DFT results

## CaPdF6 (P-31c)
DFT (r2SCAN) results
rms vibrational amplitude of calcium in the c direction at 298 K: 0.107 Å
square root of the mean-square displacement (MSD) of Ca along an axis normal to c at 298 K: 0.123 Å
rms vibrational amplitude of palladium in the c direction at 298 K: 0.089 Å
square root of the mean-square displacement (MSD) of Pd along an axis normal to c at 298 K: 0.105 Å
rms vibrational amplitude of fluorine in the c direction at 298 K: 0.142 Å
square root of the mean-square displacement (MSD) of F along an axis normal to c at 298 K: 0.145 Å

## LiCaNiF6 (P-31c)
r2SCAN+U results
rms vibrational amplitude of lithium in the c direction at 298 K: 0.142 Å
square root of the mean-square displacement (MSD) of Li along an axis normal to c at 298 K: 0.114 Å
rms vibrational amplitude of calcium in the c direction at 298 K: 0.083 Å
square root of the mean-square displacement (MSD) of Ca along an axis normal to c at 298 K: 0.098 Å
rms vibrational amplitude of nickel in the c direction at 298 K: 0.090 Å
square root of the mean-square displacement (MSD) of Ni along an axis normal to c at 298 K: 0.081 Å

## double perovskite strontium copper tellurate
DFT (r2SCAN) results
rms vibrational amplitude of oxygen in the c direction at 298 K: 0.111 Å
square root of the mean-square displacement (MSD) of O along an axis normal to c at 298 K: 0.089 Å

## PuH2CP2O6 (C2/m)
DFT (r2SCAN) results
O rms displacement from equilibrium along a, ⟨u_a²⟩^(1/2), at 298 K: 0.102 Å
O rms displacement from equilibrium along b, ⟨u_b²⟩^(1/2), at 298 K: 0.099 Å
rms vibrational amplitude of oxygen in the c direction at 298 K: 0.098 Å